DFT results

[DFT (PBEsol)] ordered MgSe0.5S0.5 (space group No. 123): mean coefficient of linear thermal expansion at T = 300 K = 16.92 ×10⁻⁶ K⁻¹, heat-capacity-weighted average of the mode Grüneisen parameters at 300 K = 1.780, C_p at 300 K = 47.46 J/(mol K), entropy S at T = 298.15 K = 59.12 J/(mol K)
[DFT (PBE)] MgO (space group No. 225): mean coefficient of linear thermal expansion at T = 300 K = 11.44 ×10⁻⁶ K⁻¹, heat-capacity-weighted average of the mode Grüneisen parameters at 300 K = 1.605, C_p at 300 K = 38.28 J/(mol K), entropy S at T = 298.15 K = 28.54 J/(mol K) [measured: linear thermal expansion coefficient 13.8 10⁻⁶/K (293 to 1273 K), Grüneisen parameter 1.53, heat capacity 35.4 J/(mol K) (300 K), standard entropy 26.94 J/(mol K) (periclase, 298 K)]
[DFT (PBEsol)] SrHBr (space group No. 129): mean coefficient of linear thermal expansion at T = 300 K = 21.45 ×10⁻⁶ K⁻¹, heat-capacity-weighted average of the mode Grüneisen parameters at 300 K = 1.614, C_p at 300 K = 57.99 J/(mol K), entropy S at T = 298.15 K = 89.13 J/(mol K)
[DFT (PBEsol)] ZnHg3S4 (space group P-43m): mean coefficient of linear thermal expansion at T = 300 K = 4.460 ×10⁻⁶ K⁻¹, heat-capacity-weighted average of the mode Grüneisen parameters at 300 K = 0.531, C_p at 300 K = 186.40 J/(mol K), entropy S at T = 298.15 K = 320.00 J/(mol K)